Computed values

SnGeTe2 [R3m], electrons by HSE06 + SOC => (PF/τ)_max (300 K, abs(S) ≥ 100 μV/K) 21 ×10¹⁰ W/(m K² s)
CaGa₂As₂ [P6₃/mmc], electron transport by r2SCAN + SOC (remark: The undoped crystal's own electrons and holes change the coefficient by 10 μV/K or more up to 10¹⁹ per cm³ at 600 K and up to 10¹⁹ at 900 K, and the second set's often at heavier doping and lower temperature too. Those values hang on the gap, and on giving electrons and holes the same relaxation time. r2SCAN usually makes a gap too narrow. HSE06 gives these bands a gap of 0.47 eV) => maximum power factor per unit relaxation time (PF/τ) at 300 K 19 ×10¹⁰ W/(m K² s), maximum power factor per unit relaxation time (PF/τ) at 600 K 53 ×10¹⁰ W/(m K² s), maximum power factor per unit relaxation time (PF/τ) at 900 K 93 ×10¹⁰ W/(m K² s)
Bi₂Sn₄Se₇ [C2/m], electron transport by r2SCAN + SOC (remark: The undoped crystal's own electrons and holes change the coefficient by 10 μV/K or more up to 10²⁰ per cm³ at 300 K, up to 10²⁰ at 600 K and up to 10²¹ at 900 K, and the second set's often at heavier doping and lower temperature too. Those values hang on the overlap, and on giving electrons and holes the same relaxation time. r2SCAN can close a real gap. HSE06 gives these bands no gap) => maximum power factor per unit relaxation time (PF/τ) at 300 K 18 ×10¹⁰ W/(m K² s), maximum power factor per unit relaxation time (PF/τ) at 600 K 21 ×10¹⁰ W/(m K² s), maximum power factor per unit relaxation time (PF/τ) at 900 K 22 ×10¹⁰ W/(m K² s)
α-quartz germanium dioxide, p-type conduction by HSE06 + SOC (remark: The holes are so heavy that they may hop rather than move in bands, which the calculation assumes) => maximum power factor per unit relaxation time (PF/τ) at 300 K 23 ×10¹⁰ W/(m K² s), maximum power factor per unit relaxation time (PF/τ) at 600 K 24 ×10¹⁰ W/(m K² s), maximum power factor per unit relaxation time (PF/τ) at 900 K 24 ×10¹⁰ W/(m K² s)
Ba5Ta4O15 [P-3m1], holes by r2SCAN + SOC => maximum power factor per unit relaxation time (PF/τ) at 300 K 9.5 ×10¹⁰ W/(m K² s), maximum power factor per unit relaxation time (PF/τ) at 600 K 17 ×10¹⁰ W/(m K² s), maximum power factor per unit relaxation time (PF/τ) at 900 K 20 ×10¹⁰ W/(m K² s)
PbTiO₄ [I4₁md], p-type conduction by r2SCAN + SOC => maximum power factor per unit relaxation time (PF/τ) at 300 K 5.6 ×10¹⁰ W/(m K² s), maximum power factor per unit relaxation time (PF/τ) at 600 K 15 ×10¹⁰ W/(m K² s), maximum power factor per unit relaxation time (PF/τ) at 900 K 26 ×10¹⁰ W/(m K² s)
AuSeO₃ [P1̄], p-type conduction by HSE06 + SOC => maximum power factor per unit relaxation time (PF/τ) at 300 K 8.5 ×10¹⁰ W/(m K² s), maximum power factor per unit relaxation time (PF/τ) at 600 K 14 ×10¹⁰ W/(m K² s), maximum power factor per unit relaxation time (PF/τ) at 900 K 15 ×10¹⁰ W/(m K² s)
HfZr2Pd4As4 [Pm], electrons by HSE06 + SOC => maximum power factor per unit relaxation time (PF/τ) at 300 K 0.62 ×10¹⁰ W/(m K² s), maximum power factor per unit relaxation time (PF/τ) at 600 K 2.3 ×10¹⁰ W/(m K² s), maximum power factor per unit relaxation time (PF/τ) at 900 K 3.6 ×10¹⁰ W/(m K² s)